r2SCAN+rVV10 predicts that Zr2BS (space group R-3m) has a net magnetic moment of 0.00 μB/formula unit.
r2SCAN+U predicts that TlCrCl3 (space group No. 9) has a net magnetic moment of 0.00 μB/formula unit.
GGA-PBEsol gives CaYOs4 (space group No. 186) a net magnetic moment of 0.00 μB/formula unit.
WC predicts that Heusler MnCo2Si (space group No. 225) has a net magnetic moment of 5.0 μB/formula unit.